Calculated properties

At the AM05 level, ordered Si0.5Sn0.5 in I-4m2 shows a conventional cell volume (4 atoms) of 84.44 Å³.
At the GGA-PBE level, ZrTi3O8 in C222 shows a unit-cell volume of 297.3 Å³ and a number of atoms in the cell of 24.